compound	space group	functional	E_surf [J/m^2]
Cu15Mg8GaSi8Se24S8(011) surface	P1	r2SCAN meta-GGA	0.46